{"compound": "Ni3Pd", "space_group": "I4/mmm", "method": "HSE", "net moment [μB/formula unit]": 3.11}
{"compound": "HoNiIr", "space_group": "Imma", "method": "r²SCAN", "remark": "4f moments left out", "total spin moment [μB per formula unit]": 0.00}
{"compound": "RuPb2H6", "space_group": "Fm-3m", "method": "r2SCANh", "total magnetic moment per formula unit [μB]": 0.00}
{"compound": "AlB2-type manganese diboride", "method": "DFT-LDA", "remark": "in its own antiferromagnetic order", "net moment [μB/formula unit]": 0.00}
{"compound": "CuMnF6", "space_group": "Imma", "method": "r²SCAN", "magnetic moment [μB/formula unit]": 0.00}
{"compound": "Li7O3", "space_group": "Pmmn", "method": "r²SCAN", "magnetic moment [μB per formula unit]": 0.00}
{"compound": "LuCu2O4", "space_group": "I4_1/a", "method": "HSE", "total magnetic moment per formula unit [μB]": 0.00}
{"compound": "Fe2CoPt2Ni3", "space_group": "Pmm2", "method": "GGA-PBEsol", "remark": "another spin order may be lower", "net moment [μB/formula unit]": 10.45}
{"compound": "InAlS3", "space_group": "P31c", "method": "r2SCAN+rVV10", "magnetic moment [μB/formula unit]": 0.00}
{"compound": "CaRuO2S", "space_group": "P4/mmm", "method": "WC", "remark": "doubtful", "magnetic moment [μB per formula unit]": 0.00}
{"compound": "CrThS3", "space_group": "Pnma", "method": "r²SCAN", "total magnetic moment [μB/formula unit]": 0.00}
{"compound": "Cs2BaCaSb2", "space_group": "P4/nmm", "method": "r2SCAN+rVV10", "magnetic moment per formula unit [μB]": 0.00}